Calculated properties

According to r2SCAN, on the structure from r2SCANh, of the electrons alone, at long wavelengths, disodium trititanate (Na2Ti3O7) (No. 11) has a n_r2SCAN of 2.040 and a r2SCAN birefringence of 0.262.